DFT results

cadmium aluminum rhodium oxide CdAlRhO$_{4}$ in P4$_{1}$22
functional: DFT (r2SCAN)
formation energy from the elements: -1.90 eV per atom

Li2Nb3Ga7O2 in P2/c, no spin
functional: DFT (r2SCAN)
formation energy from the elements: -0.80 eV per atom

Ni-Sn compound Ni$_{7}$Sn in P$\bar{6}$m2
functional: hybrid DFT (HSE06)
remark: doubtful
formation energy from the elements: -0.15 eV per atom

CdMgSe (Cd content 36.4%) in P6$_{3}$mc, chemically disordered alloy
functional: r2SCAN+rVV10
formation energy from the elements: -1.19 eV per atom